With r²SCAN, we obtain for In12Ga3Sn [No. 47] a principal EFG component Vzz at the Sn site of 2.20 ×10²¹ V/m² and a quadrupole asymmetry parameter for tin of 0.54.